formula  space group  system  method  remark  result
monoclinic La$_{8}$Ir$_{4}$Pt  C2/m, no. 12  -  r2SCAN  -  SOC-corrected cohesive energy 5.49 eV/atom
monoclinic CuSe$_{2}$Br  P2$_{1}$/c, no. 14  -  r²SCAN+rVV10  -  √⟨u²⟩ per Cartesian component for Cu at 0 K 0.054 angstrom; √⟨u²⟩ per Cartesian component for Se at 0 K 0.047 angstrom; √⟨u²⟩ per Cartesian component for Br at 0 K 0.052 angstrom
trigonal YLuN$_{2}$  P$\bar{3}$m1, no. 164  at 12 GPa  MS1  doubtful: the cell isn't fully relaxed  theoretical direct gap E$_{g}$,dir 0.689 eV
monoclinic K$_{3}$PaSn$_{2}$S$_{6}$  C2/m, no. 12  In incorporated on the Sn sublattice  r²SCAN+rVV10 with HSE06 band edges  -  ZPL (e⁻ capture at q = 0) 1.05 eV; E$_{rel}$ (e⁻ capture at q = 0) 0.47 eV; average vibrational quantum for electron capture by a centre of charge 0 21 meV; HR factor S, lower limit (e⁻ capture, charge state 0) 22.2; configuration-coordinate crossing-point barrier for electron capture by the 0 charge state 0.18 eV; emission peak energy for radiative electron capture in charge state 0 0.58 eV
orthorhombic B$_{4}$PAsSb$_{2}$  Pmm2, no. 25  -  LDA  -  lowest Γ-point phonon frequency excluding acoustic modes (imaginary reported as negative) 114.9 cm^-1
cubic CaF$_{2}$(111)/α-Bi$_{2}$Ti$_{4}$O$_{11}$(201)  -  -  r²SCAN+rVV10  -  interfacial work of separation 0.861 J m⁻²; minimum distance across the interface d$_{min}$ 1.93 angstrom; interface dipole (ID) -0.831 eV
Zr12Co6Sn  Im-3  -  r2SCAN  -  magnetic moment 0.03 μB per atom
tetragonal Nb$_{5}$C$_{4}$  I4/m, no. 87  -  r2SCAN  -  volumetric mass density 7.66 g/cm^3; cohesive energy E$_{c}$ 7.62 eV/atom; DOS at the Fermi level 0.365 per eV per atom
tetragonal La$_{2}$Rh$_{4}$InGe$_{3}$  P$\bar{4}$m2, no. 115  -  r2SCAN  -  ρλ along the worst axis 30.8 ×10⁻¹⁶ Ω m²
rhombohedral Sc$_{4}$RuCu$_{2}$Ga  R$\bar{3}$m, no. 166  -  r2SCAN  -  formation energy per atom -0.49 eV/atom
Ba2CaFeO6  Fm-3m  (110) surface, 8.7 Å film  r2SCAN  -  vacuum work function 4.99 eV
Mn2MoIn  Fm-3m  -  r2SCAN  -  mean atomic volume 16.2 Å3/atom
monoclinic Ta$_{2}$WMo$_{6}$  C2/m, no. 12  -  r2SCAN  -  principal component of the electric field gradient at the tantalum site -2.92 ×10²¹ V/m²; quadrupole asymmetry parameter for tantalum 0.48; modulus of the tantalum nuclear quadrupole coupling e²Qq/h 224 MHz; highest-frequency Ta NQR line 46.8 MHz; principal component of the electric field gradient at the tungsten site -4.69 ×10²¹ V/m²; quadrupole asymmetry parameter for tungsten 0.05
orthorhombic AlMoO$_{4}$  Cmmm, no. 65  -  r²SCAN+U  -  highest lattice vibrational frequency 877 cm^-1; arithmetic mean of the phonon frequencies 428 cm^-1; Debye temperature from the mean phonon frequency 822 K; maximum phonon gap width Δω$_{max}$ 0 cm^-1; E$_{ZPE}$ 79.7 meV atom⁻¹; specific isochoric heat capacity c$_{v}$ at T = 298 K 0.560 kJ/(kg K)
GeSi3  P-4m2  -  r2SCAN  -  mass-specific heat capacity at room temperature 0.527 kJ/(kg K)
tetragonal niobium tetrafluoride  I4/mmm, no. 139  2D slab, 3 layers  r²SCAN+D3(BJ)  -  mean distance to the closest neighbouring atom 1.936 angstrom; thickness excluding van der Waals radii 11.62 angstrom; average layer-to-layer distance 3.959 angstrom